Simulation summary

* C16H15IN2 (space group P-1): r2SCAN+rVV10 electric field gradient Vzz at I -4.37 ×10²¹ V/m², electric field gradient asymmetry η at the iodine nucleus 0.93, magnitude of CQ(I) 72.8 MHz, maximum iodine nuclear quadrupole resonance (NQR) frequency 19.5 MHz
* AgCuAl2Se4 (space group I-42m, No. 121): r2SCAN (remark: without LO-TO splitting) maximum zone-center phonon frequency (no LO-TO splitting) 385 cm⁻¹
* Al2CF2 (space group P-3m1, No. 164): PET-MAD-S 1.6 (machine-learned potential) (remark: without LO-TO splitting) maximum zone-center phonon frequency (no LO-TO splitting) 810 cm⁻¹
* La2MgAg4Ga3 (space group P-4m2, No. 115): r2SCAN mean atomic volume 22 Å³ per atom
* ScFe6Ga6 (space group Immm, No. 71): r2SCAN density ρ 7.37 g/cm^3, formation energy with respect to competing phases -24 meV/atom, E_coh per atom 4.05 eV atom⁻¹, DOS at EF 0.40 per eV per atom
* ScZrGe2 (space group Cmcm, No. 63): r2SCAN calculated energy band gap 0.0 eV
* ZnInGaSe2S2 (space group P1): r2SCAN electric field gradient Vzz at Zn -0.73 ×10²¹ V/m², electric field gradient asymmetry η at the zinc nucleus 0.77, magnitude of CQ(Zn) 2.16 MHz, maximum zinc nuclear quadrupole resonance (NQR) frequency 0.593 MHz, electric field gradient Vzz at In 1.34 ×10²¹ V/m², electric field gradient asymmetry η at the indium nucleus 0.16
* CaCu3Ga2Ru2O12 (space group Pn-3, No. 201): r2SCAN conduction-band effective mass 1.90 m0
* ScNbO4 (space group Cmmm, No. 65): r2SCAN mean atomic volume 12 Å³ per atom
* double perovskite Ba2MnWO6: r2SCAN+U conduction-band effective mass 1.60 m0
* Ti2PtAl3 (space group R-3m, No. 166): HSE06 elastic constant C44 105.5 GPa, Poisson's ratio (Hill) 0.226, polycrystalline longitudinal sound velocity 6.578 km s⁻¹, vt (polycrystal) 3.915 km s⁻¹, Debye temperature (elastic) 517.5 K
* TiFeRhGe (space group F-43m): r2SCAN maximum sphere-projected spin moment 1.98 Bohr magnetons
* KAl3(SO4)2(OH)6 (space group R-3m): revPBE polycrystalline shear modulus G 32.7 GPa, polycrystalline Young's modulus E 75.9 GPa, isotropic Poisson ratio ν 0.159, elastic constant C11 142 GPa, elastic constant C12 33.8 GPa, elastic constant C13 9.2 GPa
* RbCaVBr6 (space group P312, No. 149): r2SCAN+U+rVV10 V–Br nearest-neighbor distance 2.56 Å, Ca–Br nearest-neighbor distance 2.87 Å, Rb–Br nearest-neighbor distance 3.36 Å
* Na2MgSe2 (space group Ibam, No. 72): r2SCAN+rVV10 convex hull distance ΔE_hull 31 meV/atom, E_coh per atom 3.23 eV atom⁻¹, density ρ 3.04 g/cm^3
* h-BN (space group P63/mmc, No. 194), substitutional Mg impurity at the B site paired with an interstitial H atom: HSE06 (remark: shallow levels aren't counted) q_max (most positive stable charge) 1 e, lower limit of the stable charge-state range -2 e
* Mg3Y3AgZn2 (space group P-62m), (10-10) surface, 6.5 Å film: LDA N(E) within ~0.2 eV of EF 1.182 states/eV per atom
* IrPS (space group P21/c, No. 14): r2SCAN P–S nearest-neighbor distance 2.20 Å, Ir–P nearest-neighbor distance 2.32 Å
* NbWSeS3 (space group Pm, No. 6): r2SCAN+rVV10 magnetic moment per atom 0.0 μ_B/atom
* YSc2AlN4 (space group R3m, No. 160): PET-OMAD-S (machine-learned potential) minimum optical phonon frequency ω_min at the Γ point (imaginary modes negative) 118.2 cm⁻¹, κl,avg (300 K) 8.999 W m⁻¹ K⁻¹, lattice thermal conductivity perpendicular to the c axis at 300 K 9.654 W m⁻¹ K⁻¹, c-axis lattice thermal conductivity at 300 K 7.689 W m⁻¹ K⁻¹, average κL at 300 K (isotopically pure) 9.001 W m⁻¹ K⁻¹
* Mg2Rh5B2As (space group P4/mbm, No. 127): r2SCAN mean atomic volume 13 Å³ per atom
* CdAsP (space group I212121), at 600 K: r2SCAN third-order force as a percentage of the second-order force for classical thermal displacements 24, percentage share of four-phonon interactions in the scattering of heat-conducting phonons 14, 100 × κC/(κP + κC) 6
* Hf3GeO8 (space group I-42m, No. 121): GW (G0W0@r2SCAN) calculated lowest direct bandgap 7.13 eV, QP weight at the VBM 0.78, quasiparticle renormalization factor Z at the CBM 0.83, calculated band gap including spin-orbit coupling 6.90 eV, calculated Eg^dir (with SOC) 7.04 eV
* HfSi/Si(111) interface, with Sr segregation: r2SCAN interface energy per unit area 1.11 J/m^2